DFT results

| Formula | Space group | System | Functional | Remark | Result | measured |
|---|---|---|---|---|---|---|
| vasilite (Pd₁₆S₇) | - | - | r²SCAN | - | plasma energy 1.9 eV; root mean square Fermi speed 0.18 ×10⁶ m/s; states of both spins at Fermi level 0.66 per eV per atom; electron phonon coupling lambda 0.58; transport electron phonon coupling 0.56; phonon energy below which half of the transport coupling lies 11 meV | - |
| ordered Ta₀.₅Nb₀.₅B | Amm2 | - | phonons alone in r2SCAN, at 300 K | - | mean free path of electrons at 300 K in r2SCAN 16.6 nm | - |
| intermetallic Mn₂FeIr₉ | P4/mmm | - | r2SCAN with spin–orbit coupling | - | orbital moments (spins along c, Mn) 0.067 μB; orbital moments (spins along [110], Mn) 0.069 μB | - |
| Sr₂Cu₂SbP | P6̄m2 | - | r²SCAN | - | elastic constant (C11) 130 GPa; elastic constant (C12) 42.5 GPa; elastic constant (C13) 34.1 GPa; elastic constant (C33) 82.1 GPa; elastic constant (C44) 35.8 GPa | - |
| AlCrS3 | Cmc21 | - | r2SCAN+rVV10 | - | quadrupole coupling size (Cr) 2.80 MHz; highest NQR line (Cr) 1.45 MHz | - |
| DyGaAl | P63/mmc | (11-20) surface | r²SCAN | - | work function 4.25 eV | - |
| intermetallic MnNiAl₂ | P4/mmm | - | GGA-PBEsol | without LO-TO splitting | highest zone-center phonon frequency 343 cm-1 | - |
| platinum sulfide (PtS) | P4₂/m | - | HSE06 with spin–orbit coupling | - | undoped Seebeck coefficient (a, 600 K) -288 μV/K; undoped Seebeck coefficient (a, 900 K) -213 μV/K; undoped Seebeck coefficient (c, 600 K) -516 μV/K; undoped Seebeck coefficient (c, 900 K) -292 μV/K | - |
| strontium phosphide (SrP₃) | C2/m | - | r²SCAN | - | bulk modulus 51 GPa | - |
| Na2HfTe3 | C2/m | - | Boltzmann equation in the hybrid HSE06 | - | share of the lattice thermal conductivity that is tunnelling between modes at 300 K by the Boltzmann equation in HSE06 22.88 %; ratio of the best direction's lattice thermal conductivity to the worst's at 300 K by the Boltzmann equation in HSE06 1.66; lattice thermal conductivity in its worst direction at 300 K by the Boltzmann equation in HSE06 0.49 W/(m K); mean width of the phonons, as a share of their frequency, at 300 K by the Boltzmann equation in HSE06 6.30 %; mean lattice thermal conductivity in HSE06 at 300 K 0.70 W/(m K) | - |
| C₁₂H₁₂ClFN₂O₃ | P1̄ | - | r2SCAN+rVV10 | - | field gradient Vzz (Cl) 35.4 ×10²¹ V/m²; field gradient's asymmetry (Cl) 0.03; quadrupole coupling size (Cl) 69.9 MHz; highest NQR line (Cl) 34.9 MHz; field gradient Vzz (F) 27.3 ×10²¹ V/m²; field gradient's asymmetry (F) 0.13 | - |
| Ruddlesden-Popper Sr3Fe2O6 | I4/mmm | start: r²SCAN | spin-polarised G₀W₀@r2SCAN (with r2SCAN+U's spin-orbit coupling added) | - | band gap by G0W0 from r2SCAN with spin-orbit coupling 2.70 eV; splitting of the conduction edge between the spins by G0W0 from r2SCAN with spin-orbit coupling 0.00 eV; margin from the conduction edge up to the lowest empty d level by G0W0 from r2SCAN with spin-orbit coupling 0.00 eV | - |
| palladium tin antimonide (Pd₁₅Sn₄Sb) | P4/mmm | - | r²SCAN | - | colour CIELAB (L*) 86; colour CIELAB (a*) 0.00; colour CIELAB (b*) 3; colour CIELAB (C*) 3 | - |
| AgIn4 | I4/m | - | r²SCAN | - | formation energy 0.04 eV/atom | - |
| film of cubic GaAs(100) on zinc-blende BN(100) | - | - | r2SCAN+rVV10 with HSE06 band edges | - | valence offset (film less substrate) 2.89 eV; conduction offset (film less substrate) -1.60 eV | - |
| AgIn0.5As0.5Se2 | R-3m | random alloy | r²SCAN | - | volume 22.7 Å³/atom | - |
| zabuyelite (Li₂CO₃) | C2/c | - | GGA-PBEsol | of the electrons alone, at long wavelengths | refractive index 1.56; birefringence 0.156 | refractive index = 1.43 (monoclinic, at 589 nm, lower of two listed values) |
| erbium manganese silicide (ErMnSi) | Pnma | - | r²SCAN | - | nearest neighbours (Mn–Si) 2.53 Å; nearest neighbours (Er–Si) 2.94 Å | - |
| intermetallic Co₃In₄ | R3̄m | - | r²SCAN | - | density 8.82 g/cm³ | - |
| Zn4MnO5 | P3m1 | - | r2SCAN+U | - | electron density of states mass 0.23 m_e; effective density of conduction states at 300 K 2.8e+18 per cm³; distance to the next conduction band of its spin 0.34 eV; hole mass 11 m_e; hole density of states mass 5.1 m_e; effective density of valence states at 300 K 2.9e+20 per cm³ | - |
| SrSnSiO₅ | C2/c | - | r²SCAN | - | volume 12.9 Å³/atom | - |
| ScAsTe | P4/nmm | (001) surface | r²SCAN | - | surface energy 0.16 J/m2 | - |
| film of tetragonal InGaAs₂(100) [zincblende (110)] on cubic CuI(110) | - | - | r2SCAN+rVV10 with HSE06 band edges | not checked against measurements | valence offset (film less substrate) 0.40 eV; conduction offset (film less substrate) -1.60 eV | - |
| intermetallic Pt₄Cu₃Hg₂ | Cmmm | - | r²SCAN | - | density 16.43 g/cm³; energy above competing phases 89 meV/atom; cohesive energy 3.99 eV/atom; states at Fermi level 0.48 per eV per atom | - |